Within r2SCAN+rVV10, C4H5CdN2O4P [P2_1/c] is found to have an E_exf of 16.2 meV/Å², an exfoliation energy per atom of 14 meV/atom, an ionization potential (IP) of the isolated layer of 6.09 eV, an electron affinity of the monolayer of 2.89 eV and a layer thickness d (between outermost atomic centres) of 13.47 Å.
Ba4Cu [Cmce] was studied in optB86b-vdW, where its E_exf equals 45.8 meV/Å².
Within r2SCAN+rVV10, In4Te3Se [Pmn21] is found to have an E_exf of 12.0 meV/Å², an exfoliation energy per atom of 45 meV/atom and an exfoliation energy from a more stable stacking of 22.5 meV/Å².
LiI (lithium iodide) [I4/mmm] was studied in r2SCAN+D4, where its E_exf equals 4.8 meV/Å².
CrPS4 (chromium thiophosphate) [C2/m] was studied in r2SCAN+rVV10, where its E_exf equals 19.1 meV/Å², its exfoliation energy per atom equals 61 meV/atom, its exfoliation energy from a more stable stacking equals 19.4 meV/Å² and its ionization potential (IP) of the isolated layer equals 5.88 eV.
Within vdW-DF3-opt2, Tl2Ge5S6 [P2_1/c] is found to have an E_exf of 20.5 meV/Å².
Within r2SCAN+rVV10, C8H7KO2S [P2_1/c] is found to have an E_exf of 12.3 meV/Å², an exfoliation energy per atom of 9 meV/atom, an ionization potential (IP) of the isolated layer of 4.64 eV and an electron affinity of the monolayer of 1.20 eV.
Zr3Te2 [I4/mmm] was studied in r2SCAN+rVV10, where its E_exf equals 27.8 meV/Å², its exfoliation energy per atom equals 78 meV/atom, its monolayer DOS at EF equals 0.37 per eV per atom, its monolayer work function equals 4.20 eV and its layer thickness d (between outermost atomic centres) equals 6.06 Å.
Within r2SCAN+D4, 1T-niobium ditelluride is found to have an E_exf of 19.3 meV/Å² and an exfoliation energy E_exf (dispersion term omitted) of 6.33 meV/Å².
Within r2SCAN+rVV10, YI2Cl [C2/m] is found to have an E_exf of 8.7 meV/Å², an exfoliation energy per atom of 51 meV/atom and an exfoliation energy from a more stable stacking of 9.3 meV/Å².
Within r2SCAN+rVV10, LaScC [Pmmn] is found to have an E_exf of 64.5 meV/Å², an exfoliation energy per atom of 176 meV/atom, a monolayer DOS at EF of 0.66 per eV per atom, a monolayer work function of 2.59 eV and a net magnetisation M of the isolated layer of 1.26 μB per formula unit.
HoOBr [Pmmn] was studied in r2SCAN+rVV10 (remark: 4f levels left out), where its E_exf equals 12.8 meV/Å², its depth of the highest occupied state below the vacuum level in an isolated layer equals 7.85 eV, its theoretical minimum vertical gap of the isolated monolayer minus its band gap equals 0.24 eV, its theoretical Eg(monolayer) − Eg(bulk) equals 0.10 eV and its ΔE_vac across an isolated layer equals 0.00 eV.
TlSrTeBr [R3m] was studied in r2SCAN+rVV10, where its E_exf equals 17.3 meV/Å², its exfoliation energy per atom equals 80 meV/atom, its electrostatic potential step across the monolayer equals 1.27 eV and its layer thickness d (between outermost atomic centres) equals 5.34 Å.